{"compound": "Zr8FeNi3", "space_group": "P422", "method": "AM05", "remark": "doubtful: it includes the strain energy of another functional's geometry", "energy of mixing from Zr2Ni and Zr2Fe in the I4/mcm structure [meV/atom]": 5.549}